1. Co8Mo (I4/mmm, tetragonal): DFT-HSE06 density of states within about 0.2 eV of the Fermi energy 0.361 states/eV per atom, spin polarization near the Fermi level 9.94 %, largest single-site spin moment (m_max) 2.151 μB
2. NiPtCoSi6 (P3m1, trigonal): vdW-DF-cx density of states within about 0.2 eV of the Fermi energy 0.188 states/eV per atom
3. Nb3Se2Te4 (P3m1), at 1 GPa: HISS density of states within about 0.2 eV of the Fermi energy 0.794 states/eV per atom
4. Ga3ZrHf2 (Cmmm, orthorhombic), +2.25% biaxial strain in the (001) plane, other dimensions held: r²SCAN+SOC density of states within about 0.2 eV of the Fermi energy 0.636 states/eV per atom, energy relative to the unstrained structure 14.66 meV per atom, average in-plane stress (σxx + σyy)/2 (tensile > 0) 5.460 GPa
5. GaInLa2(110) surface (P4/mmm, tetragonal), 8.0 Å film: HISS+SOC density of states within about 0.2 eV of the Fermi energy 0.889 states/eV per atom
6. Co6RhRu3 (P3m1, trigonal), +1.5% uniaxial strain along [1-100]: HSEsol (remark: doubtful) density of states within about 0.2 eV of the Fermi energy 0.465 states/eV per atom
7. Lu4AsTe3 (Cmmm, orthorhombic), at 1 GPa: DFT (LDA) density of states within about 0.2 eV of the Fermi energy 0.403 states/eV per atom
8. Co2Pt, (110) film, about 7 Å thick ({100} on the underlying cubic axes), with Fe for the outermost Co: DFT-PBEsol density of states within about 0.2 eV of the Fermi energy 1.173 states/eV per atom, spin polarization near the Fermi level -54.62 %, largest single-site spin moment (m_max) 2.879 μB